First-principles data

| compound | symmetry | method | result |
|---|---|---|---|
| Mn4(P4O13)(PO4)(P2O7) | P-1, triclinic | r²SCAN+U | mean Bader charge (Mn) 2.02 e; mean Bader charge (P) 3.89 e; mean Bader charge (O) -1.47 e |
| Nb2WPd | Cmmm, orthorhombic | r2SCAN | states at Fermi level with spin-orbit coupling 0.55 per eV per atom |